Sr3CrO5 [P4/mmm], transition: Néel; r²SCAN+U fit to orders; Curie-Weiss temperature from energy mapping: -140 K